formula  symmetry  functional  remark  result
triclinic Au4 Fe1 Mn1 Pd3  P1, No. 1  DFT-HSE06  another spin order may be lower  total spin moment 8.42 μB/formula unit
hexagonal copper(I) selenocyanate  P6_3mc, No. 186  DFT-r2SCAN  -  magnetic moment per formula unit 0.00 μB
GeAs  C2/c  DFT-r2SCAN  -  magnetic moment per formula unit 0.00 μB
Sr4Ti3GeO12  P4/m  DFT-r2SCAN  -  total spin moment per formula unit 0.00 μB
rhombohedral Cl6 Co1 Cr1  R-3, No. 148  DFT (LDA)  another spin order may be lower  net magnetic moment 0.98 μB per formula unit
rhombohedral Fe1 Mg2 O6 Ru1  R3, No. 146  r2SCAN+U  -  net moment 2.0 μB/formula unit
cubic Mg1 Pd1 Te1  F-43m, No. 216  r2SCAN+rVV10  -  magnetic moment per formula unit 0.00 μB
SnSe  P213  DFT-PBE  -  net magnetic moment 0.00 μB per formula unit
3C-SrIrO3  -  DFT-r2SCAN  -  total magnetic moment 0.99 μB/formula unit
tetragonal Be1 Sb2 Zn1  P4_2/mmc, No. 131  r2SCAN+rVV10  -  total magnetic moment per formula unit 0.00 μB
Mn2Ir4InAl  P4/mmm  TASK  another spin order may be lower  magnetic moment 8.56 μB per formula unit
orthorhombic Mn1 Pd2 Pt2 Ru3  Pmmm, No. 47  DFT-PBE  not the ground state  total magnetic moment 1.25 μB/formula unit
tetragonal Mn1 O6 Sr2 Ti1  P4/mmm, No. 123  DFT-PBE  not the ground state  magnetic moment 3.01 μB/formula unit
cubic As1 Cd1 Rb1  P2_13, No. 198  DFT-r2SCAN  -  magnetic moment per formula unit 0.00 μB
tetragonal F1 P1 Pd1 Sr1  P4/nmm, No. 129  DFT-PBE  -  total magnetic moment 0.00 μB/formula unit
rhombohedral Ni3 S8  R-3, No. 148  DFT-r2SCAN  the magnetic order is undecided  magnetic moment 1.07 μB per formula unit